First-principles data

compound; space group; case; functional; result
MgRhNiIn; F-43m; -; MACE-MPA-0 (machine-learned potential); lowest ω_opt(Γ) (< 0 if imaginary) 142.4 cm-1
Ba2InO3F; P4/nmm; -; DFT-r2SCAN; "lowest ω_opt(Γ) (< 0 if imaginary) 41.68 cm-1; average electronic part of the relative permittivity 3.603; n_avg (long-wavelength limit, mean over directions) 1.898; n_e − n_o -0.046"
HfPb2Se4; I4/mmm; -; DFT-PBEsol; lowest ω_opt(Γ) (< 0 if imaginary) -82.51 cm-1
Ga4BAs5; R3m; [11-20] axis strained uniaxially by -0.5%; MACE-MPA-0 (machine-learned potential); lowest ω_opt(Γ) (< 0 if imaginary) 43.87 cm-1
RbBrF6; R-3m; (10-10) plane strained biaxially by +1.5%; WC; lowest ω_opt(Γ) (< 0 if imaginary) -54.42 cm-1
InScTeS5; P1; -; DFT-HSE06; lowest ω_opt(Γ) (< 0 if imaginary) 47.15 cm-1
PdMgSrGe2; I-4m2; +4.5% [100]/[001] shear strain; DFT-HSE06; lowest ω_opt(Γ) (< 0 if imaginary) 86.03 cm-1
HgNa2Br2I2; P1; in the Ag2HgBr2I2 lattice; DFT-r2SCAN; lowest ω_opt(Γ) (< 0 if imaginary) 29.81 cm-1